First-principles data

Task: estimate the DFT (r2SCAN) result for orthorhombic La2IrAgGe4 (Amm2).
Answer: energy above the convex hull 39 meV/atom, atomization energy per atom 4.89 eV/atom, total density of states (TDOS) at EF 0.31 per eV per atom, band-structure Sommerfeld coefficient γ_band 5.92 mJ/(mol K²), calculated density 8.35 g cm⁻³ and E_form (SOC) -0.719 eV/atom

Q: What does DFT (r2SCAN) give for cubic MoFeRuZn (F-43m)?
A: The energy above the convex hull is 127 meV/atom, the atomization energy per atom is 4.47 eV/atom, the total density of states (TDOS) at EF is 0.72 per eV per atom, the band-structure Sommerfeld coefficient γ_band is 6.76 mJ/(mol K²) and the calculated density is 9.69 g cm⁻³.

Q: What does DFT (r2SCAN) give for hexagonal Ca3AgIn3Sn2 (P-62m)?
A: The energy above the convex hull is 2 meV/atom, the atomization energy per atom is 3.11 eV/atom, the total density of states (TDOS) at EF is 0.21 per eV per atom, the band-structure Sommerfeld coefficient γ_band is 4.59 mJ/(mol K²), the calculated density is 5.70 g cm⁻³ and the E_form (SOC) is -0.577 eV/atom.

Task: estimate the DFT (r2SCAN) result for Mn5Co6Al (Cmmm).
Answer: energy above the convex hull 50 meV/atom, atomization energy per atom 4.20 eV/atom, total density of states (TDOS) at EF 0.58 per eV per atom, band-structure Sommerfeld coefficient γ_band 16.3 mJ/(mol K²) and calculated density 7.95 g cm⁻³

Q: What does r2SCAN+rVV10 give for hexagonal CsScCl3 (P63/mmc)?
A: The energy above the convex hull is 4 meV/atom, the atomization energy per atom is 4.16 eV/atom, the total density of states (TDOS) at EF is 0.34 per eV per atom, the band-structure Sommerfeld coefficient γ_band is 4.00 mJ/(mol K²) and the calculated density is 3.40 g cm⁻³.

Task: estimate the DFT (r2SCAN) result for orthorhombic Ti3Ir2CuGa2Al (Amm2).
Answer: energy above the convex hull 6 meV/atom, atomization energy per atom 5.34 eV/atom, total density of states (TDOS) at EF 0.23 per eV per atom, band-structure Sommerfeld coefficient γ_band 4.86 mJ/(mol K²), calculated density 9.48 g cm⁻³ and E_form (SOC) -0.732 eV/atom

Q: What does DFT (r2SCAN) give for TiW5Cr6 (Immm)?
A: The energy above the convex hull is 147 meV/atom, the atomization energy per atom is 5.35 eV/atom, the total density of states (TDOS) at EF is 0.40 per eV per atom, the band-structure Sommerfeld coefficient γ_band is 11.2 mJ/(mol K²), the calculated density is 12.96 g cm⁻³ and the E_form (SOC) is 0.113 eV/atom.

Q: What does DFT (r2SCAN) give for monoclinic Y3IrSn3 (C2/m)?
A: The energy above the convex hull is 20 meV/atom, the atomization energy per atom is 5.04 eV/atom, the total density of states (TDOS) at EF is 0.63 per eV per atom, the band-structure Sommerfeld coefficient γ_band is 10.43 mJ/(mol K²), the calculated density is 7.73 g cm⁻³ and the E_form (SOC) is -0.860 eV/atom.